{"compound": "BaCaY2F10", "space_group": "I4/mmm, #139", "method": "r2SCAN+rVV10", "volume of the unit cell [Å³]": 763.8, "number of formula units Z": 4, "volume per atom [Å³]": 13.64}
{"compound": "PaSe5", "space_group": "Cmcm, #63", "method": "r2SCAN+rVV10", "volume of the unit cell (24 atoms) [Å³]": 723.6}